DFT results

2H-tungsten diselenide [P63/mmc], +4.5% [1-100]/[11-20] shear strain | GFN1-xTB (tight binding) | total energy per atom referenced to zero strain: 9.436 meV per atom | shearing stress: 3.558 GPa
W2SrBa2O9 [R-3m], +3.38% [1-100]/[0001] shear strain | PBEsol | total energy per atom referenced to zero strain: 2.724 meV per atom | shearing stress: 1.936 GPa
ordered Hf0.2Ti0.8S2 [C2/m], +1.6% biaxial strain parallel to (001) | r²SCAN+rVV10 | total energy per atom referenced to zero strain: 3.426 meV per atom | ⟨σ∥⟩ (tension positive): 1.682 GPa
Zr3PbC [Cmcm], +1.6% biaxial strain in the (010) plane | PET-OMat-S (machine-learned potential) | total energy per atom referenced to zero strain: 4.971 meV per atom | ⟨σ∥⟩ (tension positive): 2.545 GPa
Sn2ZrS4Se2 [Cm], -0.75% biaxial strain parallel to (010) | LDA | total energy per atom referenced to zero strain: 0.636 meV per atom | ⟨σ∥⟩ (tension positive): -0.619 GPa
Al3GaYN5 [Imm2], (100) biaxial strain, ε∥ = +1.5%, ε⊥ = 0 | LDA | total energy per atom referenced to zero strain: 6.941 meV per atom | ⟨σ∥⟩ (tension positive): 6.343 GPa
sodium [Im-3m], -2.25% biaxial strain parallel to (111) | MACE-MPA-0 (machine-learned potential) | total energy per atom referenced to zero strain: 2.002 meV per atom | ⟨σ∥⟩ (tension positive): -0.398 GPa
CoIrRu4 [P3m1], -1.6% axial strain in the [11-20] direction | PET-OMat-S (machine-learned potential) | total energy per atom referenced to zero strain: 4.730 meV per atom | axial stress under uniaxial loading (tensile positive): -7.266 GPa
NaCl-type gallium nitride, +1.5% biaxial strain parallel to (110) | r2SCAN | total energy per atom referenced to zero strain: 7.322 meV per atom | ⟨σ∥⟩ (tension positive): 8.147 GPa
Pb5SrTe6 [C2/m], (010) biaxial strain, ε∥ = +4.5%, ε⊥ = 0 | PET-MAD-S 1.6 (machine-learned potential) | total energy per atom referenced to zero strain: 36.27 meV per atom | ⟨σ∥⟩ (tension positive): 3.286 GPa
Ca5B3O9F [Cm], -0.75% uniaxial strain along [010] | r2SCAN | total energy per atom referenced to zero strain: 0.288 meV per atom | axial stress under uniaxial loading (tensile positive): -0.980 GPa
CdZnTe2 [Pmm2], +2% biaxial strain in the (001) plane, other dimensions held | bond-order (force field) | total energy per atom referenced to zero strain: 7.390 meV per atom | ⟨σ∥⟩ (tension positive): 1.855 GPa
AlRu4Nb2Ti [R-3m], +2% biaxial strain parallel to (0001) | SevenNet-0 (machine-learned potential) | total energy per atom referenced to zero strain: 6.763 meV per atom | ⟨σ∥⟩ (tension positive): 3.464 GPa
AuK2Cs3Sb2 [R-3m], +1.2% biaxial strain parallel to (0001) | optB88-vdW | total energy per atom referenced to zero strain: 1.532 meV per atom | ⟨σ∥⟩ (tension positive): 0.473 GPa
TaP [I41md], -1% uniaxial strain along [001] | Hartree-Fock+SOC | total energy per atom referenced to zero strain: 1.562 meV per atom | axial stress under uniaxial loading (tensile positive): -3.056 GPa
ordered Ga0.5Al0.5As [P3m1], +1% biaxial strain parallel to (0001) | LDA | total energy per atom referenced to zero strain: 2.119 meV per atom | ⟨σ∥⟩ (tension positive): 1.661 GPa
NiCoLa2O6 [R-3], +1.2% [11-20]/[1-100] shear strain | PBEsol (remark: doubtful) | total energy per atom referenced to zero strain: 0.269 meV per atom | shearing stress: 0.696 GPa
Zn5Au [P21/m], -1.5% biaxial strain parallel to (010) | PET-OMat-S (machine-learned potential) | total energy per atom referenced to zero strain: 1.773 meV per atom | ⟨σ∥⟩ (tension positive): -1.199 GPa
PtCo6Rh [P4/mmm], -3% biaxial strain parallel to (100) | PBEsol (remark: doubtful) | total energy per atom referenced to zero strain: 20.78 meV per atom
ZnNi4Sc [F-43m], +1.5% biaxial strain parallel to (001) | MACE-MPA-0 (machine-learned potential) | total energy per atom referenced to zero strain: 3.409 meV per atom | ⟨σ∥⟩ (tension positive): 2.761 GPa
MgZn3Te4 [P-43m], -3% biaxial strain in the (110) plane | r2SCAN | total energy per atom referenced to zero strain: 14.42 meV per atom | ⟨σ∥⟩ (tension positive): -2.594 GPa
RhAuGeS4 [Imma], -1.5% biaxial strain parallel to (100) | r2SCAN | total energy per atom referenced to zero strain: 4.904 meV per atom | ⟨σ∥⟩ (tension positive): -2.783 GPa
platinum disulfide [P63mc], +1.6% biaxial strain parallel to (0001) | PET-OMAD-S+D3(BJ) (machine-learned potential) (remark: doubtful: it relaxed to a cell whose proportions differ from the given one's by over 8%) | total energy per atom referenced to zero strain: 5.533 meV per atom | ⟨σ∥⟩ (tension positive): 3.175 GPa
fcc iridium [Fm-3m], +1.6% axial strain in the [110] direction | GFN1-xTB (tight binding) | total energy per atom referenced to zero strain: 3.816 meV per atom | axial stress under uniaxial loading (tensile positive): 4.057 GPa
VAg3Te4 [P-43m], -2% biaxial strain parallel to (110) | r2SCAN | total energy per atom referenced to zero strain: 2.555 meV per atom | ⟨σ∥⟩ (tension positive): -0.624 GPa
HfZrMn4 [F-43m], +1% uniaxial strain along [110] | r2SCAN (remark: doubtful) | total energy per atom referenced to zero strain: -9.075 meV per atom | axial stress under uniaxial loading (tensile positive): -2.688 GPa
Cd2Hg2SeS2Te [Pm], -1% uniaxial strain along [010] | r2SCAN | total energy per atom referenced to zero strain: 0.400 meV per atom | axial stress under uniaxial loading (tensile positive): -0.442 GPa
mercury telluride [P42/mnm], +1% biaxial strain parallel to (001) | r2SCAN | total energy per atom referenced to zero strain: 1.131 meV per atom | ⟨σ∥⟩ (tension positive): 0.483 GPa
Cu5PtCo [R3m], -1.2% biaxial strain parallel to (0001) | EAM (force field) | total energy per atom referenced to zero strain: 3.049 meV per atom | ⟨σ∥⟩ (tension positive): -3.545 GPa
W2IrNi [Pmm2], +3% uniaxial strain along [100], other dimensions held | PET-OMat-S (machine-learned potential) | total energy per atom referenced to zero strain: 18.30 meV per atom | axial stress under uniaxial loading (tensile positive): 12.92 GPa
fcc silver, +0.75% biaxial strain parallel to (111) | LAK (remark: doubtful: the k-mesh, or the interpolation on it, may be too coarse) | total energy per atom referenced to zero strain: 2.086 meV per atom | ⟨σ∥⟩ (tension positive): 0.980 GPa
ordered Hf0.25Zr0.5Ti0.25O2 [I-42m], +2% biaxial strain parallel to (001) | SevenNet-l3i5 (machine-learned potential) | total energy per atom referenced to zero strain: 12.46 meV per atom | ⟨σ∥⟩ (tension positive): 8.687 GPa